Computed values

## wurtzite-stannite Cu2CdGeSe4(010), 13.7 Å film
PBEsol results
CBM depth below vacuum: 4.92 eV

## CaMg2Cu4 in I4/mmm, (100) surface, 13.1 Å film
PET-OMat-S (machine-learned potential) results
surface energy per unit area: 1.11 J/m²

## NiPt12Cu3 in P4/mmm
r²SCAN results
mass density: 18.7 g/cm³

## PbZrO3 in R-3
r²SCAN+rVV10 results
elastic modulus c11: 178 GPa
elastic modulus c12: 81.4 GPa
elastic modulus c13: 34.7 GPa
elastic modulus c33: 26.9 GPa
elastic modulus c44: 24.5 GPa
elastic modulus c14: 6.6 GPa

## orthorhombic MgSiN2 in Pna21
r²SCAN results
single-axis r.m.s. amplitude of vibration of N at 0 K: 4.9 pm
single-axis r.m.s. amplitude of vibration of N at room temperature: 6.1 pm
single-axis r.m.s. amplitude of vibration of Mg at 0 K: 4.9 pm
single-axis r.m.s. amplitude of vibration of Mg at room temperature: 6.8 pm
single-axis r.m.s. amplitude of vibration of Si at 0 K: 3.8 pm
single-axis r.m.s. amplitude of vibration of Si at room temperature: 5.1 pm

## olivine-type Ca2SiSe4, Ca interstitial, in the growth that favours it most
r²SCAN+rVV10 with HSE06 band edges results
remark: further charges may be stable
formation energy at the VBM for charge state +2: -0.84 eV
formation energy at the VBM for charge state +1: 1.68 eV
formation energy at the VBM for charge state 0: 4.06 eV

## ScPtAl5 in P4/mmm
r²SCAN results
elastic modulus c11: 231 GPa
elastic modulus c12: 27.5 GPa
elastic modulus c13: 70.0 GPa
elastic modulus c33: 198 GPa
elastic modulus c44: 63.4 GPa
elastic modulus c66: 53.3 GPa

## Cu2ZnSi0.625Sn0.375S4 in Pmn21, random alloy
HSE06 results
bandgap calculated with spin–orbit coupling (SOC): 1.90 eV
calculated bandgap bowing coefficient b: 0.96 eV